First-principles data

Crystal & Symmetry & Functional & Result \\
\hline
Sr3SiP4 & Pnma & DFT-r2SCAN & average Bader charge of Sr 1.43 e; average Bader charge of Si 1.73 e; average Bader charge of P -1.51 e \\
GeVTe3 & P-1 & r2SCAN+rVV10 & average Bader charge of Ge 0.31 e; average Bader charge of V 1.19 e; average Bader charge of Te -0.50 e \\
C16H11N3 & P-1 & r2SCAN+rVV10 & average Bader charge of C 0.13 e; average Bader charge of H 0.08 e; average Bader charge of N -0.98 e \\
BeHgRbF6 & C2 & DFT-r2SCAN & average Bader charge of Rb 0.94 e; average Bader charge of Hg 1.60 e; average Bader charge of Be 1.78 e; average Bader charge of F -0.72 e \\
CaCu2Sn2 & C2/m & DFT-r2SCAN & average Bader charge of Ca 1.42 e; average Bader charge of Cu -0.44 e; average Bader charge of Sn -0.27 e \\
Bi6In2Sr5 & Pbam & r2SCAN+rVV10 & average Bader charge of Sr 1.39 e; average Bader charge of In 0.19 e; average Bader charge of Bi -1.22 e \\
RbCoHfS3 & P21/m & DFT-r2SCAN & average Bader charge of Rb 0.83 e; average Bader charge of Co 0.55 e; average Bader charge of Hf 2.17 e; average Bader charge of S -1.19 e \\
Au2AgFrS2 & C2/m & r2SCAN+rVV10 & average Bader charge of Fr 0.83 e; average Bader charge of Ag 0.32 e; average Bader charge of Au -0.01 e; average Bader charge of S -0.56 e \\
ZrHf2CaN4 & Imma & DFT-r2SCAN & average Bader charge of Ca 1.36 e; average Bader charge of Hf 2.21 e; average Bader charge of Zr 1.99 e; average Bader charge of N -1.94 e \\
MgTe (magnesium telluride) & Cmcm & r2SCAN+rVV10 & average Bader charge of Mg 1.60 e; average Bader charge of Te -1.60 e \\
Li4AgCl6 & Cc & DFT-r2SCAN & average Bader charge of Li 0.91 e; average Bader charge of Ag 0.85 e; average Bader charge of Cl -0.75 e \\
InRh5Mg2B2 & P4/mbm & DFT-r2SCAN & average Bader charge of Mg 1.63 e; average Bader charge of Rh -0.76 e; average Bader charge of In 0.49 e; average Bader charge of B 0.01 e \\